Simulation summary

Formula & Symmetry & Functional & Result \\
\hline
NiIr2Pt & I-4m2 & r²SCAN & Ni-site V$_{zz}$ -2.41 ×10²¹ V/m²; EFG asymmetry parameter η at the Ni site 0.00; size of the Ni NMR quadrupolar coupling C$_{Q}$ 9.44 MHz; highest NQR transition frequency for Ni 4.72 MHz \\
SrCu2 & C2/m & r²SCAN & Sr-site V$_{zz}$ 3.38 ×10²¹ V/m²; EFG asymmetry parameter η at the Sr site 0.42; size of the Sr NMR quadrupolar coupling C$_{Q}$ 25.0 MHz; highest NQR transition frequency for Sr 4.10 MHz \\
KSi2N3 & Cmc21 & r²SCAN & K-site V$_{zz}$ -1.57 ×10²¹ V/m²; EFG asymmetry parameter η at the K site 0.72; size of the K NMR quadrupolar coupling C$_{Q}$ 2.29 MHz; highest NQR transition frequency for K 1.24 MHz; Si-site V$_{zz}$ -3.44 ×10²¹ V/m²; EFG asymmetry parameter η at the Si site 0.13 \\
Al$_{2}$RuSc$_{5}$ & Pbam, No. 55 & r²SCAN & Ru-site V$_{zz}$ -9.20 ×10²¹ V/m²; EFG asymmetry parameter η at the Ru site 0.77; size of the Ru NMR quadrupolar coupling C$_{Q}$ 102 MHz; highest NQR transition frequency for Ru 28.1 MHz; Al-site V$_{zz}$ 1.89 ×10²¹ V/m²; EFG asymmetry parameter η at the Al site 0.16 \\
Ir$_{3}$La$_{8}$Te$_{4}$S & R$\bar{3}$m, No. 166 & r2SCAN+rVV10 & S-site V$_{zz}$ 0.28 ×10²¹ V/m²; EFG asymmetry parameter η at the S site 0.00; size of the S NMR quadrupolar coupling C$_{Q}$ 0.466 MHz; highest NQR transition frequency for S 0.233 MHz \\
Ca$_{2}$Sr & P4/nmm, No. 129 & r²SCAN & Sr-site V$_{zz}$ -1.15 ×10²¹ V/m²; EFG asymmetry parameter η at the Sr site 0.00; size of the Sr NMR quadrupolar coupling C$_{Q}$ 8.48 MHz; highest NQR transition frequency for Sr 1.41 MHz \\
K2SnGeCl6 & R3 & r2SCAN+rVV10 & Sn-site V$_{zz}$ -8.67 ×10²¹ V/m²; EFG asymmetry parameter η at the Sn site 0.00; Ge-site V$_{zz}$ -5.04 ×10²¹ V/m²; EFG asymmetry parameter η at the Ge site 0.00; size of the Ge NMR quadrupolar coupling C$_{Q}$ 23.9 MHz; highest NQR transition frequency for Ge 3.98 MHz \\
GaIn$_{2}$F$_{6}$ & C2/m, No. 12 & r²SCAN & In-site V$_{zz}$ -14.0 ×10²¹ V/m²; EFG asymmetry parameter η at the In site 0.62; size of the In NMR quadrupolar coupling C$_{Q}$ 261 MHz; highest NQR transition frequency for In 42.1 MHz; Ga-site V$_{zz}$ -1.44 ×10²¹ V/m²; EFG asymmetry parameter η at the Ga site 0.86 \\
ordered Hg$_{0.5}$Cd$_{0.5}$Te & R3m, No. 160 & r2SCAN+rVV10 & Cd-site V$_{zz}$ 0.39 ×10²¹ V/m²; EFG asymmetry parameter η at the Cd site 0.00 \\
Au$_{2}$AgBa$_{2}$ & C2/m, No. 12 & r²SCAN & Ag-site V$_{zz}$ 10.2 ×10²¹ V/m²; EFG asymmetry parameter η at the Ag site 0.04 \\
Ca2MgZn & Cmcm & r²SCAN & Ca-site V$_{zz}$ -0.86 ×10²¹ V/m²; EFG asymmetry parameter η at the Ca site 0.76; size of the Ca NMR quadrupolar coupling C$_{Q}$ 0.852 MHz; highest NQR transition frequency for Ca 0.171 MHz; Mg-site V$_{zz}$ -0.91 ×10²¹ V/m²; EFG asymmetry parameter η at the Mg site 0.48 \\
Mn$_{3}$Cd$_{2}$O$_{8}$ & C2/m, No. 12 & r2SCAN+U & Cd-site V$_{zz}$ -5.98 ×10²¹ V/m²; EFG asymmetry parameter η at the Cd site 0.12 \\
Bi$_{5}$Y$_{4}$La & Immm, No. 71 & r2SCAN+rVV10 & La-site V$_{zz}$ -3.09 ×10²¹ V/m²; EFG asymmetry parameter η at the La site 0.15; size of the La NMR quadrupolar coupling C$_{Q}$ 15.4 MHz; highest NQR transition frequency for La 3.29 MHz \\
K2RaBr6 & P-1 & r2SCAN+rVV10 & K-site V$_{zz}$ 0.74 ×10²¹ V/m²; EFG asymmetry parameter η at the K site 0.31; size of the K NMR quadrupolar coupling C$_{Q}$ 1.08 MHz; highest NQR transition frequency for K 0.547 MHz; Ra-site V$_{zz}$ 18.4 ×10²¹ V/m²; EFG asymmetry parameter η at the Ra site 0.86 \\
Tl$_{3}$KCl$_{4}$ & Cmmm, No. 65 & r2SCAN+rVV10 & K-site V$_{zz}$ 0.08 ×10²¹ V/m²; EFG asymmetry parameter η at the K site 0.50; size of the K NMR quadrupolar coupling C$_{Q}$ 0.117 MHz; highest NQR transition frequency for K 0.061 MHz \\
Cu$_{3}$Ni$_{2}$Sr & P6/mmm, No. 191 & r²SCAN & Sr-site V$_{zz}$ 6.16 ×10²¹ V/m²; EFG asymmetry parameter η at the Sr site 0.00; size of the Sr NMR quadrupolar coupling C$_{Q}$ 45.4 MHz; highest NQR transition frequency for Sr 7.57 MHz; Ni-site V$_{zz}$ -1.76 ×10²¹ V/m²; EFG asymmetry parameter η at the Ni site 0.00 \\